r2SCAN+rVV10 with HSE06 band edges predicts that Fm-3m LaSb(100) on P63/mmc InGaO3(10-12) (remark: this method failed a lab check: a barrier's change between two metals on one substrate) has an electron barrier of -0.29 eV and a hole barrier of 3.59 eV.
r2SCAN+rVV10 with HSE06 band edges predicts that TiN(001) bonded to olivine-structured BeAl2O4(100) has an electron barrier of 4.52 eV.
r2SCAN+rVV10 with HSE06 band edges predicts that a cubic YSe(100)/monoclinic SrBiO3(10-1) stack (remark: this method failed a lab check: a barrier's change between two metals on one substrate) has an electron barrier of -0.36 eV and a hole barrier of 1.45 eV.
r2SCAN+rVV10 with HSE06 band edges predicts that an orthorhombic BaPd(010)/cubic GaP(110) stack (remark: this method failed a lab check: a barrier's change between two metals on one substrate) has an electron barrier of 1.18 eV and a hole barrier of 1.04 eV.
r2SCAN with HSE06 band edges predicts that Tl on GaSb(001) (remark: this method failed a lab check: a barrier's change between two contacts on one III–V crystal; this method failed a lab check: a barrier's change between two nitrides or other such compounds on Si or Ge) has an electron barrier of 0.51 eV and a hole barrier of 0.03 eV.
r2SCAN+rVV10 with HSE06 band edges predicts that Pm-3m PrMg(110) on R3m BaTiO3(11-20) (remark: this method failed a lab check: a barrier's change between two metals on one substrate; 4f levels left out) has an electron barrier of 0.24 eV and a hole barrier of 3.42 eV.
r2SCAN+rVV10 with HSE06 band edges predicts that Fm-3m Cu(111) on R-3c GaF3(0001), fit 3 (remark: this method failed a lab check: a barrier's change between two metals on one substrate) has an electron barrier of 2.13 eV and a hole barrier of 5.63 eV.
r2SCAN with HSE06 band edges gives Y5Si3 on Si(001), with segregated Zr (remark: this method failed its lab check) an electron barrier of 0.16 eV and a hole barrier of 0.96 eV.
r2SCAN with HSE06 band edges gives a film of Tm on BeTe(110) (remark: this method failed a lab check: a barrier's change between two contacts on one III–V crystal; this method failed a lab check: a barrier's change between two nitrides or other such compounds on Si or Ge; 4f levels left out) an electron barrier of 0.938 eV and a hole barrier of 1.47 eV.
r2SCAN+rVV10 with HSE06 band edges predicts that P4/mbm V3B2(201) on I-42d CuBSe2(101), fit 2 (remark: this method failed a lab check: a barrier's change between two metals on one substrate) has an electron barrier of 1.21 eV and a hole barrier of 1.13 eV.
r2SCAN+rVV10 with HSE06 band edges gives a tetragonal MnAl(201)/hexagonal BN(0001) stack (remark: this method failed a lab check: a barrier's change between two metals on one substrate) an electron barrier of 2.27 eV and a hole barrier of 3.24 eV.
r2SCAN+rVV10 with HSE06 band edges predicts that a tetragonal MoO2(100)/hexagonal AlN(11-20) stack (remark: this method failed a lab check: a barrier's change between two metals on one substrate) has an electron barrier of 3.41 eV and a hole barrier of 2.23 eV.
r2SCAN predicts that C in place of P at the interface of Au(001) on InP(001) (1.43×10¹⁴ per cm²) (remark: a lone dopant may differ; an idealized interface; this method failed its lab check on Si and Ge) has an electron barrier of 0.58 eV and a hole barrier of 0.45 eV.
r2SCAN with HSE06 band edges predicts that a film of ScAs on F-terminated diamond(111) (remark: this method failed its lab check) has an electron barrier of 0.61 eV and a hole barrier of 4.68 eV.
r2SCAN with HSE06 band edges gives a film of Mo3Ga on Si(111) (remark: this method failed its lab check) an electron barrier of 0.39 eV and a hole barrier of 0.73 eV.
r2SCAN+rVV10 with HSE06 band edges gives a hexagonal Zr3Al3C5(0001)/rhombohedral MoS2(0001) stack (remark: this method failed a lab check: a barrier's change between two metals on one substrate) an electron barrier of 0.52 eV and a hole barrier of 0.89 eV.